r2SCAN meta-GGA run on zinc sulfide (ZnS) (P63mc, #186), +3% biaxial strain in the (0001) plane, other dimensions held finished: lowest optical phonon frequency at Γ (imaginary shown as negative) = 18.21 1/cm, mean high-frequency relative permittivity = 5.440, directionally averaged long-wavelength refractive index = 2.332, n_e − n_o = -0.027; vs measured: unstrained ZnS (cubic, F-43m): electronic permittivity = 5.13; unstrained ZnS (phase not stated): refractive index = 2.35 (at 589 nm, 293 K); unstrained ZnS (wurtzite, P63mc): size of the birefringence = 0.004 (single crystal, at 1400 nm)
r2SCAN meta-GGA run on Mg4SnSe2Te3 (R3m, #160), -2% biaxial strain in the (0001) plane finished: lowest optical phonon frequency at Γ (imaginary shown as negative) = 47.43 1/cm
CHGNet 0.3.0 (machine-learned potential) run on rock-salt zirconium carbide, +2% uniaxial strain along [111], other dimensions held finished: lowest optical phonon frequency at Γ (imaginary shown as negative) = 116.5 1/cm
r2SCAN meta-GGA run on In5AlP4As2 (P3m1, #156) finished: lowest optical phonon frequency at Γ (imaginary shown as negative) = 30.07 1/cm, directionally averaged lattice thermal conductivity κ_L at 300 K = 13.93 W m⁻¹ K⁻¹, 300 K lattice thermal conductivity (LTC) transverse to the c axis = 16.45 W m⁻¹ K⁻¹, direction-averaged lattice contribution to the thermal conductivity at 300 K with every element isotopically pure = 13.95 W m⁻¹ K⁻¹
DFT (PBEsol) run on SrMg3Ag2 (P6/mmm, #191) finished: lowest optical phonon frequency at Γ (imaginary shown as negative) = 64.57 1/cm, ρ_ph(300 K) in the ab plane = 13.65 micro-ohm cm, ρ_ph(300 K) along c = 7.444 micro-ohm cm, EPC constant λ = 0.351, electronic mean free path ℓ at 300 K = 11.69 nm
r2SCAN meta-GGA run on In3Al2P4Sb (R3m, #160) finished: lowest optical phonon frequency at Γ (imaginary shown as negative) = 32.48 1/cm
DFT (PBEsol) run on AgCuHgGeSe4 (I-4, #82), -1% biaxial strain in the (100) plane finished: lowest optical phonon frequency at Γ (imaginary shown as negative) = 22.46 1/cm
HSE06 hybrid DFT run on HfTiN (P4/nmm, #129) finished: lowest optical phonon frequency at Γ (imaginary shown as negative) = 133.3 1/cm